Calculated properties

DFT-r2SCAN gives Rb3CePu2O9 (Cm, No. 8) an energy above hull of 51 meV/atom, a cohesive energy of 5.32 eV/atom, a density of 6.87 g/cm³ and a formation energy with spin-orbit coupling of -2.827 eV/atom.